Computed values

r2SCAN meta-GGA run on Mg2AgIn3 (space group Pmm2, no. 25) finished: conventional cell volume (Z = 1) = 136.7 Å³
SevenNet-l3i5 (machine-learned potential) run on D019 Ti3Sn finished: volume of the conventional unit cell (8 atoms) = 144.0 Å³, volume per atom = 18.00 Å³
HSE06 hybrid DFT run on BaCaCdP2 (space group Cmc21) finished: unit cell volume (Z = 4) = 532.2 Å³, volume per atom = 26.61 Å³
PET-MAD-S 1.6 (machine-learned potential) run on Ba3NF3 (space group P21/m, no. 11) finished: cell volume (14 atoms) = 321.6 Å³, volume per atom = 22.97 Å³
SevenNet-l3i5 (machine-learned potential) run on ScIrCo4 (space group F-43m, no. 216) finished: conventional cell volume = 312.5 Å³, number of atoms in the cell = 24, volume per atom = 13.02 Å³
SevenNet-0 (machine-learned potential) run on wolframite indium niobate finished: unit cell volume = 151.6 Å³, number of formula units Z = 2
MACE-MPA-0 (machine-learned potential) run on Y2ZrZn3 (space group C2/m, no. 12) finished: unit cell volume (12 atoms) = 254.3 Å³
r2SCAN meta-GGA run on HfTi4Ru5 (space group P4/mmm) finished: conventional cell volume = 149.1 Å³, number of atoms in the cell = 10
r²SCAN+D3 run on uranium tetraboride (UB4) (space group P4/mbm, no. 127) finished: unit cell volume = 199.2 Å³, number of atoms in the cell = 20
HSEsol run on Sc6PtS2 (space group P-62m) finished: cell volume = 166.8 Å³, number of atoms in the cell = 9
r2SCAN meta-GGA run on Bi6MoO12 (space group R-3) finished: conventional cell volume (hexagonal axes) = 877.2 Å³, number of formula units Z = 3
DFT (PBE) run on BaCd2Sb2 (space group P-3m1, no. 164) finished: unit-cell volume = 168.4 Å³, number of atoms in the cell = 5
PET-MAD-S 1.6 (machine-learned potential) run on Mg3SSe2 (space group Imm2) finished: unit cell volume = 301.2 Å³, number of atoms in the cell = 12
HSEsol run on In4SeS (space group Pm, no. 6) finished: conventional cell volume = 148.5 Å³, number of formula units Z = 1
r2SCAN meta-GGA run on BiInS2 (space group R-3m, no. 166) finished: unit cell volume (hexagonal axes) = 315.2 Å³, number of atoms in the cell = 12
r2SCAN meta-GGA run on VFeCoGa (space group F-43m, no. 216) (remark: doubtful) finished: volume of the conventional unit cell (16 atoms) = 185.7 Å³